First-principles data

We ran HSE06 with spin–orbit coupling on electron carriers in RhAgS2 [No. 166] and found that its thermoelectric power at 300 K and a carrier density of 1e+18 cm⁻³ is -508 μV/K, its thermoelectric power at 300 K and a carrier density of 1e+19 cm⁻³ is -312 μV/K, its thermoelectric power at 300 K and a carrier density of 1e+20 cm⁻³ is -135 μV/K and its thermoelectric power at 300 K and a carrier density of 1e+21 cm⁻³ is -37 μV/K.
We ran r2SCAN+rVV10 on a-As0.4Te0.6 (remark: a learned potential made the glass) and found that its high-frequency dielectric constant is 16.4 and its ε_s is 29.0.
We ran r2SCAN+rVV10 on InLa3S6 [No. 36] and found that its barrier height for polarisation switching, upper bound is 187 meV/atom, its polar double-well depth (upper bound) is 187 meV/atom, its ideal polarisation reversal field (upper limit) is 129 MV/cm and its excess energy of the non-polar reference phase over the polar crystal is 187 meV/atom.
We ran r2SCAN meta-GGA on Al3Zn7 [No. 12] and found that its worst-axis ρ_0λ is 7.45 ×10⁻¹⁶ Ω m².
We ran PBEsol+DMFT on a (11-20)-oriented IrMn2N surface [No. 187] (9.2 Å film) and found that its largest screened d-shell local moment in the paramagnetic phase is 3.618 μ_B and its largest instantaneous d-shell magnetic moment is 3.791 μ_B.
We ran r2SCAN meta-GGA on In2Pd3Mn [No. 123] and found that its formation energy per atom is -0.54 eV per atom.
We ran r2SCAN+U+rVV10 on CH10Cl3MnNO2 [No. 14] and found that its single-crystal elastic constant C46 is -1.1 GPa.
When ZnBiCl4 [No. 126] is calculated with r2SCAN meta-GGA, the formation energy per atom is -1.19 eV per atom.
When C30H48O2 [No. 2] is calculated with r2SCAN+rVV10, the average Bader volume of C is 8.8 Å^3, the average Bader volume of H is 6.7 Å^3 and the average Bader volume of O is 13.8 Å^3.
When AlPd3La4 [No. 25] is calculated with r2SCAN meta-GGA, the worst-axis ρ_0λ is 38.0 ×10⁻¹⁶ Ω m².
We ran HSE06 hybrid DFT on PuCuAcO6 [No. 5] and found that its calculated E_g^dir is 2.55 eV.
We ran SCAN+rVV10 on C10H8As3O6Ta [C2] and found that its calculated minimum vertical band gap is 1.883 eV.
When W4Gd2O15 [No. 14] is calculated with r2SCAN+rVV10, the atomic volume is 15.9 Å^3/atom.
When MgPTe3 [No. 12] (at 300 K) is calculated with r2SCAN+rVV10, the a-axis phonon thermal conductivity κ_ph is 3.0 W/mK, the lattice thermal conductivity along the b axis is 2.9 W/mK and the phonon thermal conductivity parallel to c is 0.78 W/mK.
When Ti3Hf [No. 191] (no spin) is calculated with r2SCAN meta-GGA, the atomic volume is 18.4 Å^3/atom.
When AlMo2C [No. 194] (on the lattice of Ta2AlC) is calculated with DFT (PBEsol), the lowest optical phonon frequency at Γ (imaginary shown as negative) is 63.99 cm⁻¹.
When RuCuO3 [R-3] (on the lattice of FeCuO3) is calculated with DFT (PBEsol), the average nearest-neighbour interatomic distance is 1.891 Å and the ⟨d_NN⟩ (Ru site, 6-fold coordination) is 1.949 Å.
We ran r2SCAN+rVV10 on Ni(NH2SO3)2·4H2O [No. 2] (remark: the magnetic order is undecided) and found that its net magnetic moment μ is 0.07 μB/atom.
We ran HSE06 hybrid DFT on FeMg2I6 [No. 12] and found that its calculated bandgap is 3.30 eV.
When Cs2NaMo3F12 [R-3m] is calculated with r2SCAN+U, the calculated E_g^dir is 3.79 eV.
We ran r2SCAN meta-GGA on In3RhMgCa [No. 51] and found that its formation energy per atom is -0.55 eV per atom.
When Sr2AsI [No. 166] is calculated with r2SCAN meta-GGA, the formation energy per atom is -1.77 eV per atom.
We ran r2SCAN meta-GGA on Ga4Cu3NiLa2 [No. 115] and found that its average Bader volume of La is 21.7 Å^3, its average Bader volume of Ni is 16.2 Å^3, its average Bader volume of Cu is 16.7 Å^3 and its average Bader volume of Ga is 17.8 Å^3.
We ran r2SCAN meta-GGA on Cu5Pd5Sr2 [No. 47] and found that its imaginary dielectric function ε_2 (interband only) at 3 eV is 10 and its imaginary dielectric function ε_2 (interband only) at 5 eV is 4.5.